Calculated properties

r²SCAN run on CaLaAuSi3 (Fmmm) finished: ρλ product along the least favorable axis = 34.4 ×10⁻¹⁶ Ω m²
r²SCAN run on MnCo₃Pt₄ (Pmma, #51) finished: ρλ product along the least favorable axis = 14.3 ×10⁻¹⁶ Ω m², transport spin polarisation = 55 %
r²SCAN run on La₃Rh₂ (R3̄c, #167) finished: ρλ product along the least favorable axis = 36.1 ×10⁻¹⁶ Ω m²
r²SCAN run on Ba₄Zn₅Al (I4mm, #107) finished: ρλ product along the least favorable axis = 80.5 ×10⁻¹⁶ Ω m², transport spin polarisation = 84 %
r²SCAN run on RbCuMnS₃ (P2₁/m, #11) finished: ρλ product along the least favorable axis = 471 ×10⁻¹⁶ Ω m², transport spin polarisation = 81 %
r²SCAN run on LaCo₆Si₆ (P6/mmm, #191) finished: ρλ product along the least favorable axis = 57.7 ×10⁻¹⁶ Ω m²
r²SCAN run on NbMnNiIr (Pmmm, #47) finished: ρλ product along the least favorable axis = 13.8 ×10⁻¹⁶ Ω m², transport spin polarisation = -55 %
r²SCAN run on AgZn₄Ga₅ (C2/m, #12) finished: ρλ product along the least favorable axis = 12.2 ×10⁻¹⁶ Ω m²
r2SCAN+rVV10 run on BaCuSn₂Se₄ (Cmcm, #63) finished: ρλ product along the least favorable axis = 60.0 ×10⁻¹⁶ Ω m²
r²SCAN run on Ni2PtAu (Pmmm) finished: ρλ product along the least favorable axis = 9.99 ×10⁻¹⁶ Ω m², transport spin polarisation = 40 %
r²SCAN run on VFeRh2 (P4/mmm) finished: ρλ product along the least favorable axis = 9.86 ×10⁻¹⁶ Ω m², transport spin polarisation = -35 %
r²SCAN run on SrAu₄Sn (C2/m, #12) finished: ρλ product along the least favorable axis = 22.2 ×10⁻¹⁶ Ω m²
r²SCAN run on V₂MnCo₉ (P4/mmm, #123) finished: ρλ product along the least favorable axis = 20.1 ×10⁻¹⁶ Ω m², transport spin polarisation = -25 %
r²SCAN run on LaY2Ir2PtZn3 (Amm2) finished: ρλ product along the least favorable axis = 27.0 ×10⁻¹⁶ Ω m²
r²SCAN run on TaNb5Ru4 (C2/m) finished: ρλ product along the least favorable axis = 16.1 ×10⁻¹⁶ Ω m²
r²SCAN run on CrPtB (Cmcm, #63) finished: ρλ product along the least favorable axis = 65.3 ×10⁻¹⁶ Ω m²
r²SCAN run on SrCu₂GeSi (I4mm, #107) finished: ρλ product along the least favorable axis = 14.3 ×10⁻¹⁶ Ω m²
r²SCAN run on LaZn₂As₂ (P3̄m1, #164) finished: ρλ product along the least favorable axis = 125 ×10⁻¹⁶ Ω m²
r²SCAN run on Ba2Fe3B5 (C2) finished: ρλ product along the least favorable axis = 54.3 ×10⁻¹⁶ Ω m²
r²SCAN run on AcPtAl₂Ge (I4mm, #107) finished: ρλ product along the least favorable axis = 25.5 ×10⁻¹⁶ Ω m²
r²SCAN run on Ni9SbAs2 (P4/mmm) finished: ρλ product along the least favorable axis = 15.1 ×10⁻¹⁶ Ω m², transport spin polarisation = 71 %
r²SCAN run on ScGa₃ (R3̄m, #166) finished: ρλ product along the least favorable axis = 20.2 ×10⁻¹⁶ Ω m²
r²SCAN run on RhPdSn₄ (P4/mmm, #123) finished: ρλ product along the least favorable axis = 15.1 ×10⁻¹⁶ Ω m²
r²SCAN run on Pd₅GaAl₂ (Pbam, #55) finished: ρλ product along the least favorable axis = 20.6 ×10⁻¹⁶ Ω m²
r²SCAN run on Y2CoS (Cmcm) finished: ρλ product along the least favorable axis = 212 ×10⁻¹⁶ Ω m²
r²SCAN run on Ba₂AlGe₂ (Ibam, #72) finished: ρλ product along the least favorable axis = 92.8 ×10⁻¹⁶ Ω m²
r²SCAN run on WC-type VN finished: ρλ product along the least favorable axis = 75.7 ×10⁻¹⁶ Ω m²
r²SCAN run on Pt₂Zn₃Ge₂ (P6₃/mmc, #194) finished: ρλ product along the least favorable axis = 26.6 ×10⁻¹⁶ Ω m²
r2SCAN+rVV10 run on RbYbS₂ (R3̄m, #166) finished: ρλ product along the least favorable axis = 640 ×10⁻¹⁶ Ω m²
r2SCAN+rVV10 run on Sr₂RhIr (Cm, #8) finished: ρλ product along the least favorable axis = 139 ×10⁻¹⁶ Ω m²
r²SCAN run on RhGa₆ (C2/c, #15) finished: ρλ product along the least favorable axis = 19.2 ×10⁻¹⁶ Ω m²
r²SCAN run on Ni₂Cu₃Zn₄ (C2/m, #12) finished: ρλ product along the least favorable axis = 12.7 ×10⁻¹⁶ Ω m²